{"compound": "GdPdSn", "space_group": "P-62m", "method": "hybrid DFT (HSE06)", "cell volume [Å³]": 198.9, "number of formula units Z": 3, "volume per atom [Å³]": 22.10}
{"compound": "orthorhombic HfPtGe2", "space_group": "Pmn21", "method": "PET-OMAD-S (machine-learned potential)", "cell volume (8 atoms) [Å³]": 140.3}
{"compound": "Zr2Co", "space_group": "I4/mcm", "method": "PET-OMat-S (machine-learned potential)", "cell volume [Å³]": 222.0, "number of atoms in the cell": 12, "volume per atom [Å³]": 18.50}
{"compound": "rhombohedral MgHgSeTe", "space_group": "R3m", "method": "DFT (r2SCAN)", "cell volume (hexagonal axes, 12 atoms) [Å³]": 372.3, "volume per atom [Å³]": 31.03}
{"compound": "monoclinic IrPtSi2", "space_group": "P21/m", "method": "DFT (PBE)", "cell volume [Å³]": 119.3, "number of atoms in the cell": 8, "volume per atom [Å³]": 14.91}
{"compound": "monoclinic CdZrGeO5", "space_group": "C2/c", "method": "hybrid DFT (HSE06)", "cell volume (Z = 4) [Å³]": 459.8}
{"compound": "BaSrPd4Si4", "space_group": "P4/mmm", "method": "DFT (r2SCAN)", "cell volume [Å³]": 199.6, "number of atoms in the cell": 10}
{"compound": "rhombohedral BaMgCuGa", "space_group": "R3m", "method": "DFT (r2SCAN)", "cell volume (hexagonal axes) [Å³]": 318.5, "number of formula units Z": 3}
{"compound": "orthorhombic CdZn3Se2Te2", "space_group": "Cmm2", "method": "PBE+D3", "cell volume [Å³]": 428.4, "number of atoms in the cell": 16}
{"compound": "tetragonal Ti3Cu2Zn", "space_group": "P4/mmm", "method": "DFT (r2SCAN)", "cell volume [Å³]": 88.40, "number of atoms in the cell": 6}
{"compound": "tetragonal TiMoGe", "space_group": "I4/mmm", "method": "DFT (PBEsol)", "cell volume [Å³]": 188.4, "number of formula units Z": 4, "volume per atom [Å³]": 15.70}
{"compound": "orthorhombic KTh4Si5", "space_group": "Cmcm", "method": "DFT (PBE)", "cell volume (Z = 4) [Å³]": 1022}
{"compound": "Mg2SnO4", "space_group": "Pbam", "method": "DFT (r2SCAN)", "cell volume (Z = 2) [Å³]": 155.3}
{"compound": "rhombohedral In4TeSeS2", "space_group": "R3m", "method": "PBE+D3(BJ)", "cell volume (hexagonal axes) [Å³]": 694.1, "number of formula units Z": 3, "volume per atom [Å³]": 28.92}
{"compound": "trigonal Mg2GeO4", "space_group": "P-3m1", "method": "DFT (PBE)", "cell volume (Z = 2) [Å³]": 159.1, "volume per atom [Å³]": 11.36}
{"compound": "Ag", "space_group": "Fm-3m", "method": "PET-OMat-S (machine-learned potential)", "cell volume [Å³]": 71.44, "number of atoms in the cell": 4, "volume per atom [Å³]": 17.86}
{"compound": "monoclinic BiTaO4", "space_group": "C2/c", "method": "DFT (PBEsol)", "cell volume [Å³]": 313.6, "number of formula units Z": 4, "volume per atom [Å³]": 13.07}
{"compound": "tetragonal LaCeNi2Bi2", "space_group": "P-4m2", "method": "PET-OMat-S (machine-learned potential)", "cell volume (Z = 1) [Å³]": 148.5, "volume per atom [Å³]": 24.75}
{"compound": "tetragonal Mn4Fe2Ga3", "space_group": "I4/mmm", "method": "DFT (r2SCAN)", "cell volume (Z = 2) [Å³]": 244.8}
{"compound": "monoclinic CsCrV2O7", "space_group": "P2/c", "method": "hybrid DFT (HSE06)", "cell volume (Z = 2) [Å³]": 294.8, "volume per atom [Å³]": 13.40}
{"compound": "K3Sr(PO4)2", "space_group": "C2/m", "method": "DFT (r2SCAN)", "cell volume (28 atoms) [Å³]": 437.9}
{"compound": "trigonal Ga3AsSb2", "space_group": "P3m1", "method": "DFT (LDA)", "cell volume (Z = 1) [Å³]": 155.7}
{"compound": "Mo6SnPb", "space_group": "P4/mmm", "method": "r²SCAN+rVV10+SOC", "cell volume [Å³]": 134.3, "number of formula units Z": 1, "volume per atom [Å³]": 16.79}
{"compound": "B20 MnSi", "space_group": "P213", "method": "r²SCANh", "cell volume [Å³]": 96.56, "number of formula units Z": 4, "volume per atom [Å³]": 12.07}
{"compound": "Bi6In2N", "space_group": "Fm-3m", "method": "DFT (r2SCAN)", "cell volume [Å³]": 983.1, "number of formula units Z": 4}
{"compound": "paratellurite (TeO2)", "method": "hybrid DFT (HSE06)", "cell volume [Å³]": 182.0, "number of formula units Z": 4, "volume per atom [Å³]": 15.17}
{"compound": "monoclinic TaTiNb22", "space_group": "C2/m", "method": "PET-OMat-S (machine-learned potential)", "cell volume [Å³]": 875.9, "number of atoms in the cell": 48, "volume per atom [Å³]": 18.25}
{"compound": "orthorhombic Na2O2", "space_group": "Immm", "method": "DFT (r2SCAN)", "cell volume [Å³]": 103.2, "number of atoms in the cell": 8}
{"compound": "Tl2SiF6", "space_group": "P-3m1", "method": "r²SCAN+rVV10", "cell volume [Å³]": 133.1, "number of atoms in the cell": 9}
{"compound": "W3Mo", "space_group": "P4/mmm", "method": "DFT (r2SCAN)", "cell volume (4 atoms) [Å³]": 63.36, "volume per atom [Å³]": 15.84}
{"compound": "V2In", "space_group": "I4/mmm", "method": "TM", "cell volume (Z = 2) [Å³]": 94.38}
{"compound": "tetragonal CuGaGeS4", "space_group": "I-4", "method": "DFT (r2SCAN)", "cell volume [Å³]": 282.1, "number of formula units Z": 2, "volume per atom [Å³]": 20.15}